Computed values

As1 Ni1 Zn1 (P-43m) by r2SCAN → cell volume V (Z = 4) 172.6 Å³